DFT results

| Compound | Space group | Theory | Result |
|---|---|---|---|
| Be3 Cd4 O12 Se1 Si3 | P4̄3n | r2SCAN meta-GGA | one-dimensional rms displacement of Cd atoms at 0 K 0.040 Å; one-dimensional rms displacement of Be atoms at 0 K 0.058 Å; one-dimensional rms displacement of Si atoms at 0 K 0.041 Å; one-dimensional rms displacement of O atoms at 0 K 0.057 Å; one-dimensional rms displacement of Se atoms at 0 K 0.042 Å |
| KIO4 | I41/a | r2SCAN meta-GGA | one-dimensional rms displacement of K atoms at 0 K 0.062 Å; one-dimensional rms displacement of I atoms at 0 K 0.040 Å; one-dimensional rms displacement of O atoms at 0 K 0.071 Å |
| Sr2BiNiO6 | I4/m | r2SCAN+U | one-dimensional rms displacement of Sr atoms at 0 K 0.041 Å; one-dimensional rms displacement of Bi atoms at 0 K 0.026 Å; one-dimensional rms displacement of Ni atoms at 0 K 0.036 Å; one-dimensional rms displacement of O atoms at 0 K 0.062 Å |
| Ca2 Mg1 Sb2 | Cmc2₁ | r2SCAN+rVV10 | one-dimensional rms displacement of Ca atoms at 0 K 0.058 Å; one-dimensional rms displacement of Mg atoms at 0 K 0.061 Å; one-dimensional rms displacement of Sb atoms at 0 K 0.042 Å |
| Ba1 O4 Tb2 | Pnma | r2SCAN meta-GGA | one-dimensional rms displacement of Ba atoms at 0 K 0.036 Å; one-dimensional rms displacement of Tb atoms at 0 K 0.030 Å; one-dimensional rms displacement of O atoms at 0 K 0.058 Å |
| F4 H3 K1 | R3̄c | r2SCAN meta-GGA | one-dimensional rms displacement of K atoms at 0 K 0.067 Å; one-dimensional rms displacement of H atoms at 0 K 0.134 Å; one-dimensional rms displacement of F atoms at 0 K 0.086 Å |
| moganite (SiO₂) | C2/c | r2SCAN meta-GGA | one-dimensional rms displacement of Si atoms at 0 K 0.042 Å; one-dimensional rms displacement of O atoms at 0 K 0.060 Å |
| ThCr2Si2-type LaCo₂P₂ | I4/mmm | r2SCAN meta-GGA | one-dimensional rms displacement of La atoms at 0 K 0.035 Å; one-dimensional rms displacement of Co atoms at 0 K 0.041 Å; one-dimensional rms displacement of P atoms at 0 K 0.046 Å |